Calculated properties

1. CdI2-type SiS2 (No. 164): ensemble Monte Carlo (on r2SCAN's valleys corrected by HSE06) (remark: still rising where the simulation ends) peak drift velocity vp of electrons 1.58 10⁷ cm/s
2. CsLaCd2Te2S2 (No. 166), bands: hse06, direction: fastest, kelvin: 300, field: 100, length: 50: ensemble Monte Carlo (on r2SCAN's valleys corrected by HSE06) (remark: still rising where the simulation ends) peak drift velocity vp of electrons 1.22 10⁷ cm/s
3. SrIn2P2 (No. 194), bands: hse06, direction: fastest, kelvin: 300, field: 100, length: 50, screening: 0.022: ensemble Monte Carlo (on r2SCAN's valleys corrected by HSE06, with an input set by hand) (remark: with an input chosen by hand) peak drift velocity vp of electrons 1.17 10⁷ cm/s, applied field needed to bring electrons to 90% of their highest drift velocity 6.6 kV/cm, field E_peak of maximum electron drift velocity 9.1 kV/cm, relative decrease in electron velocity between the peak-velocity field and twice that field 38 %, electron drift velocity vd at E = 100 kV/cm 0.71 10⁷ cm/s, average energy per electron in an electric field of 100 kV/cm 0.396 eV
4. CaIn2O4 (No. 227): ensemble Monte Carlo (on r2SCAN's valleys corrected by HSE06) (remark: still rising where the simulation ends) peak drift velocity vp of electrons 2.32 10⁷ cm/s